DFT results

Compound & Space group & Functional & Maximum zone-centre phonon frequency ω_max of the modelled cell [1/cm] \\
\hline
marcasite-type RuSb2 & Pnnm & MACE-MPA-0 (machine-learned potential) & 229.3 \\